Simulation summary

compound, space group, functional, remark, result
BeCuAgGeSe4, I-4, HSE06 hybrid DFT, -, cell volume V (16 atoms) 348.9 Å³
BaCuGa₂Ir, P4/mmm, r2SCAN meta-GGA, -, unit cell volume (5 atoms) 113.8 Å³
Al₃AsSb₂, P3m1, DFT (PBE), -, volume of the conventional unit cell 167.3 Å³; number of formula units Z 1
YGaN2, P2/m, PET-MAD-S 1.6 (machine-learned potential), -, unit cell volume 145.9 Å³; number of atoms in the cell 12
Cu₂HgSeSiTe₃, Cm, r2SCAN meta-GGA, -, unit cell volume 425.8 Å³; number of atoms in the cell 16
HfIn₂O₇Si, Cm, HSE06 hybrid DFT, -, volume of the unit cell 297.8 Å³; number of formula units Z 2; volume per atom 13.54 Å³
H₂₇Li₄Pt₉, P6/mmm, r2SCAN meta-GGA, -, unit-cell volume 402.4 Å³; number of formula units Z 1
N₄NbTi₃, I4/mmm, DFT (PBE), -, unit-cell volume 158.6 Å³; number of atoms in the cell 16
rock-salt RbCl, Fm-3m, LAK, -, conventional cell volume (Z = 4) 282.5 Å³
MgBr2, R-3m, PBE+D3(BJ), -, "cell volume V (hexagonal axes, Z = 3) 237.4 Å³; volume per atom 26.38 Å³"
B2 AuSc, -, DFT-LDA, -, unit cell volume (2 atoms) 36.60 Å³
F₅MoSr, C2/c, r2SCAN+U, -, unit cell volume 491.7 Å³; number of atoms in the cell 28
CuRu₄Ti₃, R3̄m, SCAN, -, "unit cell volume (hexagonal axes, 24 atoms) 329.5 Å³"
Cu₃SbSe₃, Pnma, revPBE+D3, it relaxed far from the starting structure, unit-cell volume 517.2 Å³; number of atoms in the cell 28
AuNa₂, I4/mcm, r2SCAN meta-GGA, -, cell volume 298.6 Å³; number of formula units Z 4; volume per atom 24.88 Å³
C₈PbSi₇, P3m1, GFN1-xTB (tight binding), -, volume of the unit cell 191.2 Å³; number of formula units Z 1; volume per atom 11.95 Å³
Ga₂O₅Si, C2/m, HSE06 hybrid DFT, -, cell volume V (32 atoms) 385.3 Å³
gallium phosphide (GaP), -, PET-MAD-S 1.6 (machine-learned potential), -, unit cell volume 161.7 Å³; number of formula units Z 4
indium(III) chloride (InCl₃), C2/m, revPBE+D3, -, volume of the conventional unit cell (Z = 4) 424.5 Å³; volume per atom 26.53 Å³
Ge₂LaNb₂, I4/mmm, DFT (PBEsol), -, unit cell volume 202.5 Å³; number of formula units Z 2
AsCuZn, P6₃mc, r2SCAN meta-GGA, -, unit cell volume 106.4 Å³; number of formula units Z 2
NbSn₂Ti₃, Cmmm, r2SCAN meta-GGA, -, unit-cell volume (12 atoms) 220.4 Å³
FLiMg₁₆Te₃₁Zn₁₅, Cm, HSEsol, -, cell volume (128 atoms) 3912 Å³
GaInN₄Sc₂, Pm, PET-OMat-S (machine-learned potential), -, unit cell volume (8 atoms) 114.3 Å³
CaPt₃Zr₂, P4/mmm, DFT (PBEsol), -, unit cell volume (Z = 1) 117.5 Å³
Al₃Ga₃P₂Sb₄, P3m1, DFT-LDA, -, unit-cell volume (Z = 1) 302.5 Å³; volume per atom 25.21 Å³
BaCaAg2P2, P-3m1, r2SCAN-L, -, unit-cell volume 139.8 Å³; number of formula units Z 1
BiEuIO₂, Cmcm, DFT (PBE), -, cell volume (Z = 4) 464.2 Å³
AsCu₃S₄, Pmn2₁, DFT (PBEsol), -, conventional cell volume (16 atoms) 284.0 Å³
Cr₂Ir, Cmcm, r2SCAN meta-GGA, -, cell volume V 150.4 Å³; number of formula units Z 4; volume per atom 12.53 Å³
Nb2IrZn2Ga, C2/m, r2SCAN meta-GGA, -, volume of the unit cell 181.1 Å³; number of atoms in the cell 12; volume per atom 15.09 Å³
AgF₈Na₅Pd, Immm, r2SCAN meta-GGA, -, cell volume 397.8 Å³; number of atoms in the cell 30